{"compound": "CaHf(BO₃)₂", "space_group": "R-3", "system": "temp. 300 K", "method": "DFT-r2SCAN", "frequency below which heat is carried (50%) [cm-1]": 61, "frequency below which heat is carried (90%) [cm-1]": 200}
{"compound": "Ca3GeO4Cl2", "space_group": "Pnma", "system": "at 300 K", "method": "DFT-r2SCAN", "frequency below which heat is carried (50%) [cm-1]": 55, "frequency below which heat is carried (90%) [cm-1]": 263}
{"compound": "CsCl-type VRu", "system": "temp. 300 K", "method": "DFT-r2SCAN", "frequency below which heat is carried (50%) [cm-1]": 118, "frequency below which heat is carried (90%) [cm-1]": 217}
{"compound": "ordered CdTe₀.₂₅Se₀.₂₅S₀.₅", "space_group": "I-42m", "system": "temp. 300 K", "method": "r2SCAN+rVV10", "frequency below which heat is carried (50%) [cm-1]": 25, "frequency below which heat is carried (90%) [cm-1]": 67}
{"compound": "GaAlO₃", "space_group": "Pna2₁", "system": "temp. 600 K", "method": "DFT-r2SCAN", "frequency below which heat is carried (50%) [cm-1]": 82, "frequency below which heat is carried (90%) [cm-1]": 463}
{"compound": "SiC", "space_group": "P3m1", "system": "temp. 300 K", "method": "DFT-r2SCAN", "frequency below which heat is carried (50%) [cm-1]": 179, "frequency below which heat is carried (90%) [cm-1]": 361}
{"compound": "ScAsS3", "space_group": "Pnma", "system": "at 600 K", "method": "r2SCAN+rVV10", "frequency below which heat is carried (50%) [cm-1]": 64, "frequency below which heat is carried (90%) [cm-1]": 157}
{"compound": "Rb2Ba3Cu2Sb2S10", "space_group": "C2/m", "system": "at 300 K", "method": "r2SCAN+rVV10", "frequency below which heat is carried (50%) [cm-1]": 28, "frequency below which heat is carried (90%) [cm-1]": 80}